Computed values

compound  space group  method  remark  result
Pr2CuSn4  Pnma  r2SCAN meta-GGA  -  unit cell volume 725.2 Å³; number of atoms in the cell 28
TaCu  P4/nmm  r2SCAN meta-GGA  -  volume of the unit cell (Z = 2) 59.36 Å³; volume per atom 14.84 Å³
theta-tantalum nitride  -  r2SCAN meta-GGA  -  unit cell volume (2 atoms) 21.54 Å³; volume per atom 10.77 Å³
Cs2Hg3I8  Cm  HSE06 hybrid DFT  it relaxed far from the starting structure  cell volume V (26 atoms) 1338 Å³
Y3Ni19B10  C2/m  r2SCAN meta-GGA  -  cell volume V 649.0 Å³; number of formula units Z 2; volume per atom 10.14 Å³
CuZnO2  P3m1  DFT (PBE)  -  unit cell volume 48.19 Å³; number of atoms in the cell 4
Na3MnThCl9  C2/m  r²SCAN+U+rVV10  -  unit cell volume (56 atoms) 1445 Å³; volume per atom 25.80 Å³
zinc  R-3m  DFT (PBEsol)  -  cell volume (hexagonal axes) 43.45 Å³; number of atoms in the cell 3
RbSrSb  P4/nmm  PET-OMat-S+D3(BJ) (machine-learned potential)  -  cell volume V (Z = 2) 265.5 Å³
KAg3ZrSe4  P-43m  GAM  -  cell volume 298.3 Å³; number of atoms in the cell 9; volume per atom 33.14 Å³
Tl2ReTc3O16  P1  r²SCAN+rVV10  -  volume of the unit cell (44 atoms) 682.0 Å³
Ba2Ni2In  R-3m  HSE06 hybrid DFT  -  unit cell volume (hexagonal axes) 509.9 Å³; number of formula units Z 3
α-tin monoxide  P4/nmm  HSE06+D3  -  unit-cell volume 65.72 Å³; number of formula units Z 2; volume per atom 16.43 Å³
TcMn4Os5  P4/mmm  DFT (PBEsol)  -  cell volume 128.9 Å³; number of formula units Z 1
LaYAuPd  F-43m  r2SCAN meta-GGA  -  volume of the conventional unit cell (16 atoms) 386.3 Å³
YNiSi3  Cmmm  B3LYP  -  volume of the unit cell 334.4 Å³; number of atoms in the cell 20; volume per atom 16.72 Å³
delafossite ScCuO2  R-3m  r2SCAN meta-GGA  -  cell volume (hexagonal axes, 12 atoms) 153.9 Å³
LiYSeTe  P3m1  DFT (PBE)  -  unit cell volume (Z = 1) 104.7 Å³; volume per atom 26.16 Å³
Hf2TaCo  P4/mmm  r2SCAN meta-GGA  -  conventional cell volume (4 atoms) 71.88 Å³
RhPtO2  R-3m  DFT (PBEsol)  -  unit cell volume (hexagonal axes, Z = 3) 139.9 Å³; volume per atom 11.66 Å³
CaCo2Si2O8  P1  PBE+U  -  unit cell volume 186.7 Å³; number of atoms in the cell 13; volume per atom 14.36 Å³
ScAsS4  I-4  PET-OMat-S (machine-learned potential)  -  unit-cell volume (12 atoms) 332.7 Å³
tungsten mononitride  P63/mmc  DFT (PBEsol)  -  conventional cell volume 80.15 Å³; number of atoms in the cell 8; volume per atom 10.02 Å³
Th3MnSi5  Fdd2  r2SCAN meta-GGA  -  unit cell volume (72 atoms) 1482 Å³
cubic perovskite CaNbO3  -  r2SCAN meta-GGA  -  cell volume V 63.86 Å³; number of atoms in the cell 5; volume per atom 12.77 Å³
lanthanum dioxymonocyanamide  P-3m1  r2SCAN meta-GGA  -  volume of the unit cell 116.4 Å³; number of atoms in the cell 7
ScCo2Ni4  I4/mmm  r2SCAN meta-GGA  -  unit cell volume (Z = 2) 169.0 Å³
LiTa2O4N  Cmcm  r2SCAN meta-GGA  -  cell volume V (32 atoms) 398.4 Å³
NaSbTe2  P63mc  r2SCAN meta-GGA  -  volume of the unit cell 254.1 Å³; number of atoms in the cell 8
V4AlGa5  P1  r2SCAN meta-GGA  -  unit cell volume 142.8 Å³; number of formula units Z 1
LiAsTeS  Cm  r²SCAN+D4  -  cell volume (8 atoms) 187.8 Å³; volume per atom 23.47 Å³
ZnNi2O4  I41/a  PET-OMat-S (machine-learned potential)  -  unit cell volume (Z = 4) 286.0 Å³